First-principles data

At the HSE06 level, H in an interstitial position (H_i) in V4Bi6CaO20 [#2] shows a transition level above valence band (+1/0) of 2.56 eV and a transition level below conduction band (+1/0) of 1.42 eV.
According to PBEsol, NbTaAu2Ag4S8 [#115] has a volume of 25.9 Å³ per atom.
According to r2SCAN, V4C3S [#194] has a resistivity times mean free path along worst axis of 22.9 ×10⁻¹⁶ Ω m².
At the HSE06 level, V2ZrO6 [#8] shows an electronic permittivity of 5.20, a refractive index of 2.28, a birefringence of 0.143, a reflectance below the gap of 0.152 and an electronic polarisability of 14.2 Å³ per formula unit.